Computed values

## Ir₂GaSb (P6̄m2, No. 187)
DFT (PBE) results
unit cell volume (Z = 1): 73.41 Å³
volume per atom: 18.35 Å³